In₀.₀₆₂₅Ga₀.₉₃₇₅As₀.₄₃₇₅Sb₀.₅₆₂₅/In₀.₈₁₂₅Ga₀.₁₈₇₅As₀.₃₁₂₅Sb₀.₆₈₇₅ heterojunction (substrate: GaSb(001)); HSE06 + SOC; VBO (first layer − the second layer): -0.146 eV
LaAl₀.₂₅In₀.₇₅O₃/CaZr₀.₂₅Ti₀.₇₅O₃ heterojunction (substrate: K₀.₅Ag₀.₅NbO₃(001)); a dielectric-dependent hybrid + SOC; VBO (first layer − the second layer): 0.391 eV; calculated band gap Eg of the first layer: 5.35 eV; calculated band gap Eg of the second layer: 3.99 eV
Ge/ZnSeTe (Te fraction 0.0625) heterojunction (substrate: Ge(110)); HSE06 + SOC; VBO (first layer − the second layer): 1.395 eV; calculated band gap Eg of the first layer: 0.716 eV; calculated band gap Eg of the second layer: 2.186 eV
AlGaN (Al fraction 0.6875)/AlN heterojunction (substrate: Al₀.₅Ga₀.₅N(0001)); HSE06 + SOC (remark: this method failed a lab check: barrier for holes); VBO (first layer − the second layer): 0.116 eV
In0.625Al0.375As0.4375P0.5625/In0.3125Al0.6875As0.3125P0.6875 on GaAs(110); HSE06 + SOC; VBO (first layer − the second layer): 0.413 eV; calculated band gap Eg of the first layer: 1.658 eV; calculated band gap Eg of the second layer: 2.044 eV
CdMgS (Cd fraction 0.125)/GaAs heterojunction (substrate: GaAs(110)); HSE06 + SOC; VBO (first layer − the second layer): -2.401 eV; calculated band gap Eg of the first layer: 4.055 eV; calculated band gap Eg of the second layer: 1.304 eV
Ca₀.₅Pb₀.₅SnO₃/La₀.₅Y₀.₅Ga₀.₂₅Sc₀.₇₅O₃ heterojunction (substrate: SrTiO₃(001)); a dielectric-dependent hybrid + SOC; VBO (first layer − the second layer): 0.900 eV; calculated band gap Eg of the first layer: 3.514 eV; calculated band gap Eg of the second layer: 6.524 eV
InP/Hg₀.₂₅Cd₀.₁₈₇₅Mg₀.₅₆₂₅S₀.₇₅Te₀.₂₅ heterojunction (substrate: InP(110)); HSE06 + SOC; VBO (first layer − the second layer): 0.352 eV; calculated band gap Eg of the first layer: 1.38 eV; calculated band gap Eg of the second layer: 1.72 eV
Sr₀.₅Ca₀.₅HfO₃/Sr₀.₅Pb₀.₅HfO₃ heterojunction (substrate: KNbO₃(001)); a dielectric-dependent hybrid + SOC; VBO (first layer − the second layer): -1.106 eV; calculated band gap Eg of the first layer: 6.448 eV; calculated band gap Eg of the second layer: 3.891 eV
β-Al0.5Ga1.5O3/β-Al0.5In0.25Ga1.25O3 on β-Ga2O3(001); a dielectric-dependent hybrid + SOC (remark: this method failed a lab check: barrier for holes); VBO (first layer − the second layer): -0.028 eV
InGaN (In fraction 0.25)/GaN heterojunction (substrate: ZnO(0001)); HSE06 + SOC (remark: this method failed a lab check: barrier for holes); VBO (first layer − the second layer): 0.172 eV
Zn0.4375Mg0.5625S0.0625Se0.9375/GaAs on GaAs(110); HSE06 + SOC; VBO (first layer − the second layer): -1.423 eV; calculated band gap Eg of the first layer: 2.954 eV; calculated band gap Eg of the second layer: 1.304 eV